Calculated properties

At the r²SCAN level, monoclinic V2Mo5 (space group C2/m) shows a d_NN(V–Mo) of 2.67 angstrom and a Mo–Mo nearest-neighbor distance of 2.69 angstrom.
According to r2SCAN+rVV10, monoclinic RbNaZnS2 (space group C2/c) has a d_NN(Zn–S) of 2.34 angstrom, a d_NN(Na–S) of 2.69 angstrom and a d_NN(Rb–S) of 3.34 angstrom.
At the r²SCAN level, tetragonal SrCu2Zn2 (space group I4/mmm) shows a Cu–Cu nearest-neighbor distance of 2.48 angstrom, a d_NN(Cu–Zn) of 2.51 angstrom and a d_NN(Sr–Cu) of 3.24 angstrom.
At the r²SCAN level, trigonal Li2MnN2 (space group P-3m1) shows a d_NN(Li–N) of 1.91 angstrom and a d_NN(Mn–N) of 2.04 angstrom.
At the r2SCAN+rVV10 level, trigonal RbAgSnCl6 (space group P-31c) shows a d_NN(Sn–Cl) of 2.45 angstrom, a d_NN(Ag–Cl) of 2.73 angstrom and a d_NN(Rb–Cl) of 3.22 angstrom.
At the r²SCAN level, orthorhombic Tb2OsB6 (space group Pbam) shows a B–B nearest-neighbor distance of 1.72 angstrom, a d_NN(Os–B) of 2.35 angstrom and a d_NN(Tb–B) of 2.61 angstrom.
At the r²SCAN level, MgHf4Zn (space group P4/mmm) shows a d_NN(Hf–Zn) of 2.88 angstrom, a Hf–Hf nearest-neighbor distance of 3.06 angstrom and a Mg–Mg nearest-neighbor distance of 3.19 angstrom.
According to r2SCAN+U+rVV10, C12H20CoN2O12 (space group P-1) has a d_NN(H–O) of 0.98 angstrom, a d_NN(H–C) of 1.08 angstrom, a d_NN(C–O) of 1.26 angstrom, a d_NN(N–O) of 1.30 angstrom, a C–C nearest-neighbor distance of 1.37 angstrom and a d_NN(Co–O) of 2.05 angstrom.
At the r²SCAN level, orthorhombic Ba2Ag2Au (space group Amm2) shows a d_NN(Ag–Au) of 2.91 angstrom, an Ag–Ag nearest-neighbor distance of 2.92 angstrom, a d_NN(Ba–Ag) of 3.34 angstrom and a d_NN(Ba–Au) of 3.36 angstrom.
According to r²SCAN, orthorhombic CaLaPd2Ge4 (space group Amm2) has a d_NN(Pd–Ge) of 2.46 angstrom, a d_NN(Ca–Ge) of 3.27 angstrom and a d_NN(La–Pd) of 3.27 angstrom.
At the r²SCAN level, orthorhombic CsCdRhF6 (space group Imma) shows a d_NN(Rh–F) of 1.97 angstrom, a d_NN(Cd–F) of 2.18 angstrom and a d_NN(Cs–F) of 3.13 angstrom.
According to r²SCAN, tetragonal Be2Am2GeO7 (space group P-421m) has a d_NN(Be–O) of 1.57 angstrom, a d_NN(Ge–O) of 1.75 angstrom and a d_NN(Am–O) of 2.34 angstrom.
At the r2SCAN+rVV10 level, RbPu2Br5 (space group I4/mcm) shows a d_NN(Pu–Br) of 3.05 angstrom and a d_NN(Rb–Br) of 3.52 angstrom.
According to r2SCAN+rVV10, MgZnTe2 (space group Pmn21) has a d_NN(Zn–Te) of 2.64 angstrom and a d_NN(Mg–Te) of 2.76 angstrom.
At the r²SCAN level, orthorhombic Ta2VSi6 (space group C222) shows a Si–Si nearest-neighbor distance of 2.49 angstrom, a d_NN(V–Si) of 2.51 angstrom and a d_NN(Ta–Si) of 2.59 angstrom.
According to r²SCAN, monoclinic Li2AgRuCl8 (space group P2/m) has a d_NN(Ru–Cl) of 2.32 angstrom, a d_NN(Ag–Cl) of 2.43 angstrom and a d_NN(Li–Cl) of 2.43 angstrom.
At the r2SCAN+rVV10 level, trigonal RbPbPmCl6 (space group P-31c) shows a d_NN(Pm–Cl) of 2.72 angstrom, a d_NN(Pb–Cl) of 2.89 angstrom and a d_NN(Rb–Cl) of 3.25 angstrom.
At the r²SCAN level, triclinic Fe13Si2 (space group P-1) shows a Fe–Fe nearest-neighbor distance of 2.40 angstrom and a d_NN(Fe–Si) of 2.43 angstrom.
According to r2SCAN+U, monoclinic AgZnCoF6 (space group Cc) has a d_NN(Co–F) of 1.92 angstrom, a d_NN(Zn–F) of 2.01 angstrom and a d_NN(Ag–F) of 2.41 angstrom.
At the r2SCAN+rVV10 level, triclinic C16H32O4 (space group P-1) shows a d_NN(C–H) of 1.09 angstrom, a C–C nearest-neighbor distance of 1.33 angstrom and a d_NN(C–O) of 1.40 angstrom.
At the r²SCAN level, tetragonal LaTaNbRu2 (space group I-4m2) shows a d_NN(Nb–Ru) of 2.58 angstrom, a d_NN(Ta–Ru) of 2.58 angstrom and a d_NN(La–Ru) of 3.39 angstrom.
According to r²SCAN, rhombohedral Eu3Pd2 (space group R-3) has a Pd–Pd nearest-neighbor distance of 2.90 angstrom and a d_NN(Eu–Pd) of 2.99 angstrom.
According to r2SCAN+rVV10, rhombohedral UOICl (space group R3m) has a d_NN(U–O) of 2.27 angstrom, a d_NN(U–Cl) of 2.93 angstrom and a d_NN(O–I) of 3.25 angstrom.
At the r2SCAN+rVV10 level, BiCu2Te2 (space group P63/mmc) shows a d_NN(Cu–Te) of 2.62 angstrom and a d_NN(Bi–Cu) of 2.83 angstrom.
At the r2SCAN+rVV10 level, triclinic Hg(PF6)I (space group P1) shows a d_NN(P–F) of 1.58 angstrom, a d_NN(Hg–F) of 2.50 angstrom and a d_NN(Hg–I) of 2.69 angstrom.
According to r²SCAN, tetragonal Ba2PdPaO6 (space group P4/mmm) has a d_NN(Pd–O) of 2.04 angstrom, a d_NN(Pa–O) of 2.13 angstrom and a d_NN(Ba–O) of 2.77 angstrom.
According to r2SCAN+rVV10, monoclinic CdSb2S4 (space group C2/m) has a d_NN(Sb–S) of 2.49 angstrom and a d_NN(Cd–S) of 2.68 angstrom.
According to r2SCAN+rVV10, tetragonal RbKSrH4 (space group I4mm) has a d_NN(Sr–H) of 2.34 angstrom, a d_NN(K–H) of 2.68 angstrom and a d_NN(Rb–H) of 2.73 angstrom.
At the r2SCAN+rVV10 level, cubic Rb2LiScCl6 (space group Fm-3m) shows a d_NN(Sc–Cl) of 2.48 angstrom, a d_NN(Li–Cl) of 2.53 angstrom and a d_NN(Rb–Cl) of 3.54 angstrom.
According to r²SCAN, YCo4Sn2Ge4 (space group I-42m) has a d_NN(Co–Ge) of 2.28 angstrom, a d_NN(Co–Sn) of 2.56 angstrom and a d_NN(Y–Ge) of 3.02 angstrom.
At the r2SCAN+rVV10 level, tetragonal Ca2As (space group I4/mmm) shows a d_NN(Ca–As) of 2.94 angstrom.
According to r²SCAN, monoclinic RbEu2F8 (space group C2/m) has a d_NN(Eu–F) of 2.23 angstrom and a d_NN(Rb–F) of 2.87 angstrom.